DFT results

Within r²SCAN, a neutral Sb vacancy defect (Vac(Sb)) in monoclinic OsSbSe (P21/c) (Sb-rich regime) is found to have an unrelaxed defect formation energy of 4.46 eV and a change in total magnetization of 1 μB.

Within r²SCAN, a neutral Au vacancy defect (Vac(Au)) in orthorhombic CaAuGa (Pnma) (Au-rich regime) is found to have an unrelaxed defect formation energy of 2.24 eV.

Within r²SCAN, a neutral Pd vacancy defect (Vac(Pd)) in hexagonal ErPdSn (P-62m) (Wyckoff position 1a at (0, 0, 0), Pd-rich limit) is found to have an unrelaxed defect formation energy of 2.18 eV and a ΔM_tot (excluding 4f moments) of 0.0 μB.

A neutral Ti vacancy defect (Vac(Ti)) in orthorhombic ZrTi2N (Cmmm) (Ti-rich regime) was studied in r²SCAN, where its unrelaxed defect formation energy equals 4.25 eV and its change in total magnetization equals 0.0 μB.

Within r2SCAN+rVV10, a neutral Se vacancy defect (Va(Se)) in 1T-vanadium(IV) selenide (Se-rich regime) is found to have an unrelaxed defect formation energy of 2.26 eV and a change in total magnetization of 1.3 μB.

Within r²SCAN, a neutral O vacancy in LiNbO3-type ZnGeO3 (R3c) (O-rich) is found to have an unrelaxed defect formation energy of 5.08 eV and a change in total magnetization of 0.0 μB.

A neutral Ga vacancy in In3GaP4 (P-43m) (Ga-rich) was studied in r²SCAN, where its unrelaxed defect formation energy equals 5.00 eV.

Within r²SCAN, a neutral Pd vacancy defect (Vac(Pd)) in D022 TaPd3 (I4/mmm) (Wyck. 2b, frac. coords. 0 0 0.5, Pd-rich environment) is found to have an unrelaxed defect formation energy of 2.08 eV and a change in total magnetization of 0.0 μB.

A neutral Tl vacancy defect (Vac(Tl)) in orthorhombic La3Mg2Au3Tl (Amm2) (Tl-rich regime) was studied in r²SCAN, where its unrelaxed defect formation energy equals 1.45 eV.

Within r²SCAN, a neutral K vacancy defect (Vac(K)) in orthorhombic KLiWO4·H2O (Pbca) (K-rich regime) is found to have an unrelaxed defect formation energy of 6.45 eV and a change in total magnetization of 1 μB.

Within r2SCAN+rVV10, a neutral Te vacancy defect (Vac(Te)) in triclinic TeSe (P1) (Wyckoff position 1a at (0, 0, 0), Te-rich limit) is found to have an unrelaxed defect formation energy of 1.59 eV and a change in total magnetization of 0.0 μB.

Within r²SCAN, a neutral Ca vacancy defect (Vac(Ca)) in monoclinic calcium hexaborate (P21/c) (Ca-rich regime) is found to have an unrelaxed defect formation energy of 12.50 eV and a change in total magnetization of 2 μB.

A neutral In vacancy in La2HfIn9 (P4/mmm) (site 1c at 0.5 0.5 0, In-rich) was studied in r²SCAN, where its unrelaxed defect formation energy equals 0.94 eV.

Within r²SCAN, a neutral O vacancy defect (Vac(O)) in cubic Ba2ZrTiO6 (Fm-3m) (O-rich regime) is found to have an unrelaxed defect formation energy of 6.81 eV.

Within r²SCAN, a neutral Ta vacancy defect (Vac(Ta)) in tetragonal Ta2NbRh9 (P4/mmm) (Ta-rich regime) is found to have an unrelaxed defect formation energy of 4.74 eV and a change in total magnetization of 0.0 μB.

A neutral Si vacancy defect (Vac(Si)) in orthorhombic erbium monosilicide (Cmcm) (Si-rich regime) was studied in r²SCAN, where its unrelaxed defect formation energy equals 2.79 eV.